Computed values

compound; symmetry; theory; remark; result
stannite Cu2ZnGeSe4; I-42m; HSE; -; "volume of the conventional unit cell 353.8 Å³; number of formula units Z 2; volume per atom 22.11 Å³"
Sc3CuCd3Si2; P-62m; SevenNet-l3i5 (machine-learned potential); -; "cell volume V 171.7 Å³; number of atoms in the cell 9"
SnBiSbTe4; R3m; rev-vdW-DF2; -; unit cell volume (hexagonal axes, 21 atoms) 700.4 Å³
Ho2VO4(PO4); I-4m2; r²SCAN; -; "cell volume (Z = 2) 298.8 Å³; volume per atom 12.45 Å³"
Ir; -; r²SCAN; -; "unit cell volume 57.22 Å³; number of atoms in the cell 4"
Re2FeSn3; Cmmm; r²SCAN; doubtful; "unit cell volume (12 atoms) 237.3 Å³; volume per atom 19.77 Å³"
Pb2SnTiO6; R3m; GGA-PBE; -; cell volume (hexagonal axes, Z = 3) 404.3 Å³
SnIrSe4; C2/m; r2SCAN+rVV10; -; "unit cell volume 278.3 Å³; number of atoms in the cell 12; volume per atom 23.19 Å³"
Hf2TiSnC4; P3m1; SCAN+rVV10; -; conventional cell volume (Z = 1) 119.4 Å³
Sr2Sc2O5; P4/mmm; rigid-ion Morse (force field); -; "conventional cell volume 133.6 Å³; number of formula units Z 1"
Ba2CaF6; P2_1/c; r2SCAN+rVV10; -; "unit cell volume 289.8 Å³; number of atoms in the cell 18; volume per atom 16.10 Å³"
ZnAlON; Pna2_1; r2SCANh; -; "cell volume 176.0 Å³; number of formula units Z 4"